{"formula": "Sc2Zr3Ni4 intermetallic", "sg": "P21/c", "xc": "r²SCAN", "states at the Fermi level per eV per atom of its element (Sc 3d)": 0.76, "states at the Fermi level per eV per atom of its element (Zr 4d)": 0.94, "states at the Fermi level per eV per atom of its element (Ni 3d)": 0.37}
{"formula": "Na2Cr2PaS6 (sodium chromium protactinium sulfide)", "sg": "C2/m", "xc": "r²SCAN", "states at the Fermi level per eV per atom of its element (Cr 3d)": 0.82, "states at the Fermi level per eV per atom of its element (Pa 6d)": 0.082, "states at the Fermi level per eV per atom of its element (Pa 5f)": 1.55, "states at the Fermi level per eV per atom of its element (S 3p)": 0.12}
{"formula": "Mg3IrGa3 intermetallic", "sg": "C2/m", "xc": "r²SCAN", "states at the Fermi level per eV per atom of its element (Ir 5d)": 0.40, "states at the Fermi level per eV per atom of its element (Ga 4s)": 0.055, "states at the Fermi level per eV per atom of its element (Ga 4p)": 0.46}
{"formula": "HfTaMn4 intermetallic", "sg": "P-3m1", "xc": "r²SCAN", "states at the Fermi level per eV per atom of its element (Hf 5d)": 0.49, "states at the Fermi level per eV per atom of its element (Ta 5d)": 0.94, "states at the Fermi level per eV per atom of its element (Mn 3d)": 0.45}
{"formula": "Fe7RhN2", "sg": "Fm-3m", "xc": "r²SCAN", "states at the Fermi level per eV per atom of its element (Fe 3d)": 0.65, "states at the Fermi level per eV per atom of its element (Rh 4d)": 0.61, "states at the Fermi level per eV per atom of its element (N 2p)": 0.11}
{"formula": "Hf2Ge", "sg": "I4/mcm", "xc": "r²SCAN", "states at the Fermi level per eV per atom of its element (Hf 5d)": 0.46, "states at the Fermi level per eV per atom of its element (Ge 4s)": 0.011, "states at the Fermi level per eV per atom of its element (Ge 4p)": 0.084}
{"formula": "Y2Ru3Ga intermetallic", "sg": "R-3m", "xc": "r²SCAN", "states at the Fermi level per eV per atom of its element (Y 4d)": 0.41, "states at the Fermi level per eV per atom of its element (Ru 4d)": 0.65, "states at the Fermi level per eV per atom of its element (Ga 4s)": 0.051, "states at the Fermi level per eV per atom of its element (Ga 4p)": 0.28}
{"formula": "Ta4W intermetallic", "sg": "I4/m", "xc": "r²SCAN", "states at the Fermi level per eV per atom of its element (Ta 5d)": 0.93, "states at the Fermi level per eV per atom of its element (W 5d)": 0.52}
{"formula": "Pd5Au7", "sg": "C2/m", "xc": "r²SCAN", "states at the Fermi level per eV per atom of its element (Pd 4d)": 0.56, "states at the Fermi level per eV per atom of its element (Au 5d)": 0.11}
{"formula": "Ba6Ag2AuO", "sg": "P21/c", "xc": "r²SCAN", "states at the Fermi level per eV per atom of its element (Ba 5d)": 0.74, "states at the Fermi level per eV per atom of its element (Ag 4d)": 0.024, "states at the Fermi level per eV per atom of its element (Au 5d)": 0.027, "states at the Fermi level per eV per atom of its element (O 2p)": 0.062}
{"formula": "MgHf2Pt3", "sg": "Imma", "xc": "r²SCAN", "states at the Fermi level per eV per atom of its element (Hf 5d)": 0.71, "states at the Fermi level per eV per atom of its element (Pt 5d)": 0.27}
{"formula": "Sr2Cr3As2O2", "sg": "I4/mmm", "xc": "r²SCAN", "states at the Fermi level per eV per atom of its element (Sr 4d)": 0.072, "states at the Fermi level per eV per atom of its element (Cr 3d)": 0.72, "states at the Fermi level per eV per atom of its element (As 4s)": 0.026, "states at the Fermi level per eV per atom of its element (As 4p)": 0.38, "states at the Fermi level per eV per atom of its element (O 2p)": 0.023}
{"formula": "ThAl2", "sg": "P6/mmm", "xc": "r²SCAN", "states at the Fermi level per eV per atom of its element (Th 6d)": 0.24, "states at the Fermi level per eV per atom of its element (Th 5f)": 0.071, "states at the Fermi level per eV per atom of its element (Al 3p)": 0.067}
{"formula": "NiAs-type chromium antimonide", "xc": "r²SCAN", "states at the Fermi level per eV per atom of its element (Cr 3d)": 0.52, "states at the Fermi level per eV per atom of its element (Sb 5s)": 0.053, "states at the Fermi level per eV per atom of its element (Sb 5p)": 0.20}
{"formula": "Sc4Nb2C3Bi3", "sg": "C2/c", "xc": "r²SCAN", "states at the Fermi level per eV per atom of its element (Sc 3d)": 0.46, "states at the Fermi level per eV per atom of its element (Nb 4d)": 0.81, "states at the Fermi level per eV per atom of its element (C 2p)": 0.092, "states at the Fermi level per eV per atom of its element (Bi 6s)": 0.027, "states at the Fermi level per eV per atom of its element (Bi 6p)": 0.43}
{"formula": "HfAu4Zn3 intermetallic", "sg": "P4/mmm", "xc": "r²SCAN", "states at the Fermi level per eV per atom of its element (Hf 5d)": 1.25, "states at the Fermi level per eV per atom of its element (Au 5d)": 0.099, "states at the Fermi level per eV per atom of its element (Zn 3d)": 0.006}
{"formula": "ScCu3Zn2 intermetallic", "sg": "P63/mmc", "xc": "r²SCAN", "states at the Fermi level per eV per atom of its element (Sc 3d)": 1.22, "states at the Fermi level per eV per atom of its element (Cu 3d)": 0.11, "states at the Fermi level per eV per atom of its element (Zn 3d)": 0.010}
{"formula": "Sr3Ru4O12 (strontium ruthenium oxide)", "sg": "I4/mmm", "xc": "r²SCAN", "states at the Fermi level per eV per atom of its element (Sr 4d)": 0.012, "states at the Fermi level per eV per atom of its element (Ru 4d)": 0.44, "states at the Fermi level per eV per atom of its element (O 2p)": 0.080}
{"formula": "La2Rh2Cd intermetallic", "sg": "P4/mbm", "xc": "r²SCAN", "states at the Fermi level per eV per atom of its element (La 5d)": 0.66, "states at the Fermi level per eV per atom of its element (La 4f)": 0.086, "states at the Fermi level per eV per atom of its element (Rh 4d)": 0.41, "states at the Fermi level per eV per atom of its element (Cd 4d)": 0.018}
{"formula": "AuGaBi3 intermetallic", "sg": "Ima2", "xc": "r2SCAN+rVV10", "states at the Fermi level per eV per atom of its element (Au 5d)": 0.065, "states at the Fermi level per eV per atom of its element (Ga 4s)": 0.076, "states at the Fermi level per eV per atom of its element (Ga 4p)": 0.17, "states at the Fermi level per eV per atom of its element (Bi 6s)": 0.029, "states at the Fermi level per eV per atom of its element (Bi 6p)": 0.33}
{"formula": "Ni5PdP2 (nickel palladium phosphide)", "sg": "Immm", "xc": "r²SCAN", "states at the Fermi level per eV per atom of its element (Ni 3d)": 0.63, "states at the Fermi level per eV per atom of its element (Pd 4d)": 0.17, "states at the Fermi level per eV per atom of its element (P 3p)": 0.34}
{"formula": "Ni2AsTe2", "sg": "P63/mmc", "xc": "r2SCAN+rVV10", "states at the Fermi level per eV per atom of its element (Ni 3d)": 0.58, "states at the Fermi level per eV per atom of its element (As 4s)": 0.061, "states at the Fermi level per eV per atom of its element (As 4p)": 0.22, "states at the Fermi level per eV per atom of its element (Te 5s)": 0.012, "states at the Fermi level per eV per atom of its element (Te 5p)": 0.65}
{"formula": "Sr2IrSi2 (strontium iridium silicide)", "sg": "C2/m", "xc": "r²SCAN", "states at the Fermi level per eV per atom of its element (Sr 4d)": 0.32, "states at the Fermi level per eV per atom of its element (Ir 5d)": 0.33, "states at the Fermi level per eV per atom of its element (Si 3p)": 0.27}
{"formula": "Sc8CoGa3 intermetallic", "sg": "P63mc", "xc": "r²SCAN", "states at the Fermi level per eV per atom of its element (Sc 3d)": 0.15, "states at the Fermi level per eV per atom of its element (Co 3d)": 0.063, "states at the Fermi level per eV per atom of its element (Ga 4s)": 0.003, "states at the Fermi level per eV per atom of its element (Ga 4p)": 0.043}
{"formula": "EuNi2SiP", "sg": "I4mm", "xc": "r²SCAN", "states at the Fermi level per eV per atom of its element (Eu 5d)": 0.42, "states at the Fermi level per eV per atom of its element (Eu 4f)": 1.21, "states at the Fermi level per eV per atom of its element (Ni 3d)": 0.59, "states at the Fermi level per eV per atom of its element (Si 3p)": 0.29, "states at the Fermi level per eV per atom of its element (P 3p)": 0.21}
{"formula": "Ca4AgIn12 intermetallic", "sg": "Im-3m", "xc": "r²SCAN", "states at the Fermi level per eV per atom of its element (Ca 3d)": 0.44, "states at the Fermi level per eV per atom of its element (Ag 4d)": 0.042, "states at the Fermi level per eV per atom of its element (In 5s)": 0.074, "states at the Fermi level per eV per atom of its element (In 5p)": 0.37}
{"formula": "MgAg8Ga2 intermetallic", "sg": "C2/m", "xc": "r²SCAN", "states at the Fermi level per eV per atom of its element (Ag 4d)": 0.040, "states at the Fermi level per eV per atom of its element (Ga 4s)": 0.080, "states at the Fermi level per eV per atom of its element (Ga 4p)": 0.48}
{"formula": "Y3Pd8Zn intermetallic", "sg": "R3m", "xc": "r²SCAN", "states at the Fermi level per eV per atom of its element (Y 4d)": 0.40, "states at the Fermi level per eV per atom of its element (Pd 4d)": 0.25, "states at the Fermi level per eV per atom of its element (Zn 3d)": 0.003}
{"formula": "La4CuN2 (lanthanum copper nitride)", "sg": "Cmcm", "xc": "r²SCAN", "states at the Fermi level per eV per atom of its element (La 5d)": 0.77, "states at the Fermi level per eV per atom of its element (La 4f)": 0.071, "states at the Fermi level per eV per atom of its element (Cu 3d)": 0.070, "states at the Fermi level per eV per atom of its element (N 2p)": 0.10}
{"formula": "Cu4Au11Zn9 intermetallic", "sg": "Cmmm", "xc": "r²SCAN", "states at the Fermi level per eV per atom of its element (Cu 3d)": 0.077, "states at the Fermi level per eV per atom of its element (Au 5d)": 0.065, "states at the Fermi level per eV per atom of its element (Zn 3d)": 0.005}
{"formula": "Mg2TiFeRh4 intermetallic", "sg": "P4/mmm", "xc": "r²SCAN", "states at the Fermi level per eV per atom of its element (Ti 3d)": 0.33, "states at the Fermi level per eV per atom of its element (Fe 3d)": 0.18, "states at the Fermi level per eV per atom of its element (Rh 4d)": 0.12}
{"formula": "Ni3Sb (nickel antimonide)", "sg": "Pm-3m", "xc": "r²SCAN", "states at the Fermi level per eV per atom of its element (Ni 3d)": 0.88, "states at the Fermi level per eV per atom of its element (Sb 5s)": 0.025, "states at the Fermi level per eV per atom of its element (Sb 5p)": 0.51}